DFT results

Sc-Ni-Ag compound Sc5NiAg4 (space group P4/mmm, no. 123) by r2SCAN → elastic constant (C11) 129 GPa, elastic constant (C12) 71.4 GPa, elastic constant (C13) 79.2 GPa, elastic constant (C33) 123 GPa, elastic constant (C44) 44.4 GPa, elastic constant (C66) 39.0 GPa
lithium uranium sulfide Li3US4 (space group I4/mmm, no. 139) by r2SCAN → elastic constant (C11) 141 GPa, elastic constant (C12) 27.4 GPa, elastic constant (C13) 22.1 GPa, elastic constant (C33) 75.5 GPa, elastic constant (C44) 29.8 GPa, elastic constant (C66) 29.2 GPa
ordered BaZnGe0.5Si0.5 (space group P-6m2, no. 187) by r2SCAN → elastic constant (C11) 100 GPa, elastic constant (C12) 20.8 GPa, elastic constant (C13) 25.9 GPa, elastic constant (C33) 78.2 GPa, elastic constant (C44) 31.3 GPa
C16H15CdClN2O2S (space group P-1, no. 2) by r2SCAN+rVV10 → elastic constant (C24) 0.0 GPa, elastic constant (C25) 1.6 GPa, elastic constant (C26) -5.9 GPa, elastic constant (C34) 3.4 GPa, elastic constant (C35) 3.4 GPa, elastic constant (C36) 1.7 GPa